Simulation summary

[DFT (r2SCAN)] tetragonal MgCdGe2P4 in #82: average linear thermal expansion coefficient at room temperature = 5.3 10⁻⁶/K, average linear CTE (300–1000 K) = 6.1 10⁻⁶/K, direction-averaged linear thermal expansivity at room temperature from a full quasi-harmonic calculation = 5.4 10⁻⁶/K, thermodynamic Gruneisen parameter (300 K) = 0.69, thermal pressure coefficient γV at room temperature = 1.1 MPa/K, zero-point volume expansion = 0.48 % of volume
[DFT (r2SCAN)] Ga3AlP4 in I-42m: average linear thermal expansion coefficient at room temperature = 4.9 10⁻⁶/K, average linear CTE (300–1000 K) = 5.8 10⁻⁶/K, direction-averaged linear thermal expansivity at room temperature from a full quasi-harmonic calculation = 5.0 10⁻⁶/K, thermodynamic Gruneisen parameter (300 K) = 0.73, thermal pressure coefficient γV at room temperature = 1.3 MPa/K, zero-point volume expansion = 0.47 % of volume
[DFT (r2SCAN)] cubic V2Co21B6 in #225: average linear thermal expansion coefficient at room temperature = 9.3 10⁻⁶/K, average linear CTE (300–1000 K) = 10.5 10⁻⁶/K, direction-averaged linear thermal expansivity at room temperature from a full quasi-harmonic calculation = 9.7 10⁻⁶/K, thermodynamic Gruneisen parameter (300 K) = 1.74, thermal pressure coefficient γV at room temperature = 6.5 MPa/K, zero-point volume expansion = 0.68 % of volume
[DFT (r2SCAN)] monoclinic Ba2TaN3 in #15: average linear thermal expansion coefficient at room temperature = 10.5 10⁻⁶/K, average linear CTE (300–1000 K) = 11.2 10⁻⁶/K, direction-averaged linear thermal expansivity at room temperature from a full quasi-harmonic calculation = 11.2 10⁻⁶/K, thermodynamic Gruneisen parameter (300 K) = 1.20, thermal pressure coefficient γV at room temperature = 2.0 MPa/K, zero-point volume expansion = 0.46 % of volume
[DFT (r2SCAN)] hexagonal Zr5Ir3 in #193: average linear thermal expansion coefficient at room temperature = 10.7 10⁻⁶/K, direction-averaged linear thermal expansivity at room temperature from a full quasi-harmonic calculation = 11.7 10⁻⁶/K, electronic contribution to the CTE = 0.2 10⁻⁶/K, thermodynamic Gruneisen parameter (300 K) = 2.48, thermal pressure coefficient γV at room temperature = 5.2 MPa/K, zero-point volume expansion = 0.28 % of volume
[DFT (r2SCAN)] CrB-type ScSi: average linear thermal expansion coefficient at room temperature = 9.3 10⁻⁶/K, average linear CTE (300–1000 K) = 10.3 10⁻⁶/K, direction-averaged linear thermal expansivity at room temperature from a full quasi-harmonic calculation = 9.7 10⁻⁶/K, electronic contribution to the CTE = 0.1 10⁻⁶/K, thermodynamic Gruneisen parameter (300 K) = 1.44, thermal pressure coefficient γV at room temperature = 2.9 MPa/K [experiment: linear thermal expansion coefficient = 9.4 10⁻⁶/K (293 to 853 K)]
[DFT (r2SCAN)] Fe2Si in P-3m1: average linear thermal expansion coefficient at room temperature = 10.9 10⁻⁶/K, average linear CTE (300–1000 K) = 12.4 10⁻⁶/K, direction-averaged linear thermal expansivity at room temperature from a full quasi-harmonic calculation = 11.7 10⁻⁶/K, electronic contribution to the CTE = 0.3 10⁻⁶/K, thermodynamic Gruneisen parameter (300 K) = 2.18, thermal pressure coefficient γV at room temperature = 7.4 MPa/K
[DFT (r2SCAN)] tetragonal MnGa2Se4 in #82: average linear thermal expansion coefficient at room temperature = 8.3 10⁻⁶/K, average linear CTE (300–1000 K) = 8.8 10⁻⁶/K, direction-averaged linear thermal expansivity at room temperature from a full quasi-harmonic calculation = 8.6 10⁻⁶/K, thermodynamic Gruneisen parameter (300 K) = 0.62, thermal pressure coefficient γV at room temperature = 0.96 MPa/K, zero-point volume expansion = 0.37 % of volume